Calculated properties

| Crystal | Symmetry | Method | Result |
|---|---|---|---|
| RbLi3U4S12 | Im-3, no. 204 | r2SCAN meta-GGA | U-projected spin moment magnitude from a calculation with spin-orbit coupling 1.12 μ_B |
| GaAsSb (Sb content 12.5%)/Al0.5Ga0.5As0.75Sb0.25 interface, coherently strained to (001)-oriented GaAs | - | HSE06 + spin-orbit coupling | band offset CBM(Al0.5Ga0.5As0.75Sb0.25) − CBM(GaAs0.875Sb0.125) 0.323 eV; band offset VBM(GaAs0.875Sb0.125) − VBM(Al0.5Ga0.5As0.75Sb0.25) 0.0650 eV; calculated band gap of GaAs0.875Sb0.125 1.06 eV; calculated band gap of Al0.5Ga0.5As0.75Sb0.25 1.44 eV |